Simulation summary

We ran r2SCAN meta-GGA on VCoP<sub>2</sub> in #26 and found that its maximum local spin magnetic moment μ<sub>spin</sub> within a sphere is 0.43 Bohr magnetons, its average spin splitting in the highest 1 eV of occupied states is 0.037 eV, its splitting between spin-up and spin-down bands averaged over the bottom 1 eV of empty states is 0.062 eV, its maximum spin polarisation of the current is 23 % and its altermagnetic stabilisation energy, min E<sub>other</sub> − min E<sub>AM</sub> is -18 meV per magnetic atom.
We ran r2SCAN meta-GGA on CaMnSe2 in P-3m1 and found that its maximum local spin magnetic moment μ<sub>spin</sub> within a sphere is 4.47 Bohr magnetons.
We ran r2SCAN meta-GGA on UCr<sub>6</sub>P<sub>4</sub> in #59 and found that its maximum local spin magnetic moment μ<sub>spin</sub> within a sphere is 2.93 Bohr magnetons.
When Fe<sub>5</sub>Si<sub>2</sub>B in #140 is calculated with r2SCAN meta-GGA, the maximum local spin magnetic moment μ<sub>spin</sub> within a sphere is 2.34 Bohr magnetons and the altermagnetic stabilisation energy, min E<sub>other</sub> − min E<sub>AM</sub> is -213 meV per magnetic atom.
We ran r2SCAN+U+rVV10 on Rb<sub>2</sub>PbMnCl<sub>6</sub> in #225 and found that its maximum local spin magnetic moment μ<sub>spin</sub> within a sphere is 4.45 Bohr magnetons.
We ran r2SCAN+U on Ca<sub>4</sub>MnF<sub>10</sub> in #166 and found that its maximum local spin magnetic moment μ<sub>spin</sub> within a sphere is 4.36 Bohr magnetons.
When Ba<sub>2</sub>MnAs<sub>2</sub> in #72 is calculated with r2SCAN+rVV10, the maximum local spin magnetic moment μ<sub>spin</sub> within a sphere is 4.03 Bohr magnetons.
We ran r2SCAN meta-GGA on EuMg<sub>2</sub>Cu<sub>9</sub> in #194 and found that its maximum local spin magnetic moment μ<sub>spin</sub> within a sphere is 6.69 Bohr magnetons.
When Fr<sub>2</sub>NaCuF<sub>6</sub> in #225 is calculated with r2SCAN meta-GGA, the maximum local spin magnetic moment μ<sub>spin</sub> within a sphere is 1.21 Bohr magnetons.
We ran r2SCAN meta-GGA on ordered Rb<sub>1.5</sub>Na<sub>0.5</sub>OsO<sub>4</sub> in #164 and found that its maximum local spin magnetic moment μ<sub>spin</sub> within a sphere is 0.65 Bohr magnetons.
When Fe5RuAl6 in P2/m is calculated with r2SCAN meta-GGA, the maximum local spin magnetic moment μ<sub>spin</sub> within a sphere is 2.15 Bohr magnetons.
We ran r2SCAN meta-GGA on YZrIn<sub>2</sub> in #123 and found that its maximum local spin magnetic moment μ<sub>spin</sub> within a sphere is 0.30 Bohr magnetons.
When Ni<sub>2</sub>VTe<sub>3</sub> in #11 is calculated with r2SCAN+rVV10, the maximum local spin magnetic moment μ<sub>spin</sub> within a sphere is 1.23 Bohr magnetons.
When Li2Sc2USe6 in C2/m is calculated with r2SCAN meta-GGA, the maximum local spin magnetic moment μ<sub>spin</sub> within a sphere is 1.98 Bohr magnetons.
We ran r2SCAN+U on SrCoTaO<sub>5</sub> in #15 and found that its maximum local spin magnetic moment μ<sub>spin</sub> within a sphere is 2.85 Bohr magnetons.
We ran r2SCAN+U+rVV10 on Fr2MoI6 in Fm-3m and found that its maximum local spin magnetic moment μ<sub>spin</sub> within a sphere is 2.51 Bohr magnetons.
When ZnNiP<sub>2</sub>O<sub>7</sub> in #2 is calculated with r2SCAN+U, the maximum local spin magnetic moment μ<sub>spin</sub> within a sphere is 1.73 Bohr magnetons.
We ran r2SCAN+U on Mn<sub>3</sub>(AsO<sub>4</sub>)(OH)<sub>4</sub> in #62 and found that its maximum local spin magnetic moment μ<sub>spin</sub> within a sphere is 4.23 Bohr magnetons, its average spin splitting in the highest 1 eV of occupied states is 0.001 eV, its splitting between spin-up and spin-down bands averaged over the bottom 1 eV of empty states is 0.00 eV and its altermagnetic stabilisation energy, min E<sub>other</sub> − min E<sub>AM</sub> is 0.7 meV per magnetic atom.
We ran r2SCAN meta-GGA on ScZr<sub>2</sub>Mn<sub>9</sub> in #5 and found that its maximum local spin magnetic moment μ<sub>spin</sub> within a sphere is 3.57 Bohr magnetons.
We ran r2SCAN+U on MnCrV<sub>4</sub>O<sub>12</sub> in #1 and found that its maximum local spin magnetic moment μ<sub>spin</sub> within a sphere is 4.03 Bohr magnetons.
When Ra2GdOsO6 in Fm-3m is calculated with r2SCAN meta-GGA, the maximum local spin magnetic moment μ<sub>spin</sub> within a sphere is 6.83 Bohr magnetons.
When Pu<sub>2</sub>Si<sub>2</sub>O<sub>7</sub> in #12 is calculated with r2SCAN+U, the maximum local spin magnetic moment μ<sub>spin</sub> within a sphere is 4.43 Bohr magnetons.
We ran r2SCAN+U on CoSbAsO<sub>6</sub> in #163 and found that its maximum local spin magnetic moment μ<sub>spin</sub> within a sphere is 2.68 Bohr magnetons, its average spin splitting in the highest 1 eV of occupied states is 0.015 eV, its splitting between spin-up and spin-down bands averaged over the bottom 1 eV of empty states is 0.003 eV and its altermagnetic stabilisation energy, min E<sub>other</sub> − min E<sub>AM</sub> is 1.9 meV per magnetic atom.
When FePd<sub>5</sub>Au<sub>4</sub> in #123 is calculated with r2SCAN meta-GGA, the maximum local spin magnetic moment μ<sub>spin</sub> within a sphere is 3.44 Bohr magnetons.